r2SCAN predicts that U2Pd2Sn (P4/mbm) has a Pd–Pd nearest-neighbor distance of 2.76 Å, a shortest U–Pd distance of 2.87 Å and a shortest Pd–Sn distance of 3.07 Å. r2SCAN predicts that Co3Ga (P63/mmc) has a Co–Co nearest-neighbor distance of 2.50 Å and a shortest Co–Ga distance of 2.52 Å. r2SCAN+U predicts that NiSeO2 (P1) has a shortest Se–O distance of 1.69 Å and a shortest Ni–O distance of 1.93 Å. r2SCAN gives Mg2NiRh (P4/mmm) a shortest Mg–Ni distance of 2.64 Å and a shortest Mg–Rh distance of 2.64 Å. r2SCAN predicts that CaMgGa3 (I-4m2) has a Ga–Ga nearest-neighbor distance of 2.46 Å, a shortest Mg–Ga distance of 2.67 Å and a shortest Ca–Ga distance of 3.25 Å. r2SCAN gives La3Fe4Al2 (C2/m) a shortest Fe–Al distance of 2.51 Å, a Fe–Fe nearest-neighbor distance of 2.55 Å and a shortest La–Fe distance of 2.83 Å. r2SCAN gives HfRh3H (Pm-3m) a shortest Rh–H distance of 1.98 Å and a shortest Hf–Rh distance of 2.80 Å. r2SCAN+U gives Na3Yb2CrO6 (C2/m) a shortest Cr–O distance of 2.06 Å, a shortest Yb–O distance of 2.22 Å and a shortest Na–O distance of 2.37 Å. r2SCAN+U gives SrCuPdF6 (C2) a shortest Cu–F distance of 1.91 Å, a shortest Pd–F distance of 2.16 Å and a shortest Sr–F distance of 2.42 Å. r2SCAN predicts that CaMgSi2 (Pnma) has a Si–Si nearest-neighbor distance of 2.37 Å, a shortest Mg–Si distance of 2.64 Å and a shortest Ca–Si distance of 3.09 Å. r2SCAN+U gives Tl2BaNp3O12 (C2/m) a shortest Np–O distance of 1.84 Å, a shortest Tl–O distance of 2.67 Å and a shortest Ba–O distance of 2.89 Å. r2SCAN+U gives NiCo3O8 (Cmc21) a shortest Co–O distance of 1.80 Å and a shortest Ni–O distance of 1.85 Å.